Computed values

Mo(110) on ZrO2(001) (baddeleyite structure)
functional: r2SCAN+rVV10
remark: this method failed a lab check: a work of adhesion's change between two substrates
work of separation: 2.24 J/m²
work of adhesion (lesser of the work of separation and twice the metal surface energy): 2.24 J/m²
equilibrium contact angle: 110 degrees

P21/c SrBiO3(10-1) on P-4m2 InGaSb2(100) [zincblende (110)]
functional: r2SCAN+rVV10
work of separation: 1.59 J/m²
shortest interfacial contact distance: 1.79 Å
interface dipole potential step ΔV: 0.50 eV

Fd-3m YNi2(100) on Fd-3m C(100), fit 2
functional: r2SCAN+rVV10
remark: this method failed a lab check: work of separation
work of separation: 4.22 J/m²

tetragonal WSi2(001)/tetragonal NbO2(101)
functional: r2SCAN+rVV10
remark: this method failed a lab check: work of separation
work of separation: 2.18 J/m²

cubic GaAs(100)/hexagonal CuAlO2(10-10)
functional: r2SCAN+rVV10
work of separation: 0.60 J/m²
shortest interfacial contact distance: 2.03 Å
interface dipole potential step ΔV: 0.63 eV

Pnma BeAl2O4(100) on Cmce P(010)
functional: r2SCAN+rVV10
work of separation: 0.65 J/m²
shortest interfacial contact distance: 2.62 Å
interface dipole potential step ΔV: 1.01 eV

F-43m TiCoSb(110) on Fm-3m KCl(100)
functional: r2SCAN+rVV10
work of separation: 0.44 J/m²
shortest interfacial contact distance: 2.31 Å
interface dipole potential step ΔV: 2.53 eV

orthorhombic AuSn4(001)/orthorhombic SrH2(001)
functional: r2SCAN+rVV10
remark: this method failed a lab check: work of separation
work of separation: 0.608 J/m²